First-principles data

When tetragonal FeRhAu$_2$ (space group P4mm) is calculated with DFT (r2SCAN), the magnetisation is 0.78 T and the spin polarisation at Fermi level is -35 %.

We ran DFT (r2SCAN) on hexagonal Ca$_3$Mg$_3$InGa$_2$ (space group P$\bar{6}$2m) and found that its quadrupole coupling size (Mg) is 3.12 MHz, its highest NQR line (Mg) is 0.924 MHz, its field gradient Vzz (In) is 8.66 ×10²¹ V/m², its field gradient's asymmetry (In) is 0.00, its quadrupole coupling size (In) is 162 MHz and its highest NQR line (In) is 26.9 MHz.

We ran r²SCAN with HSE06 band edges on the H interstitial in rhombohedral LiTbSe$_2$ (space group R$\bar{3}$m) (remark: 4f levels left out) and found that its transition level above valence band (+1/-1) is 1.38 eV and its transition level below conduction band (+1/-1) is 0.92 eV.

When AgMnAs2O7 (space group C2) is calculated with r²SCAN+U and HSE06, the strongest infrared line is 697 cm-1, the strongest infrared line's intensity is 3032 km/mol, the total infrared intensity is 8848 km/mol and the highest polar longitudinal frequency is 933 cm-1.

When Al on Mg's site in MgHgSe2 (space group P-4m2) (in the growth that favours it most) is calculated with r²SCAN+rVV10 with HSE06 band edges, the formation energy with Fermi level at valence band top (charge +1) is -1.14 eV and the formation energy with Fermi level at valence band top (charge 0) is 0.36 eV.

When TaV8W3 (space group P3m1) is calculated with DFT (r2SCAN), the unscreened plasma energy of free electrons is 3.31 eV, the least unscreened plasma energy over polarisations is 2.74 eV, the lowest plasmon is 22.81 eV, the sunlight absorbed by an opaque piece is 40 %, the daylight through a 10 nm film is 11 % and the width of hyperbolic range is 0.00 eV.

When the XPS O 1s signal of orthorhombic LaYO$_3$ (space group Ibca) (reference: IrO2, in space group 136) is calculated with DFT (r2SCAN), the binding energy from the valence band top is 527.39 eV, the binding energy shift is -2.61 eV, the initial state part of the shift is -4.08 eV and the screening part of the shift is 1.47 eV.

When ZrGe2 on AlN(0001) is calculated with DFT (r2SCAN), the interface energy is 1.76 J/m².